Simulation summary

Calculations on half-Heusler LiCdSb with r2SCAN meta-GGA yield a M_tot per f.u. of 0.00 μ_B.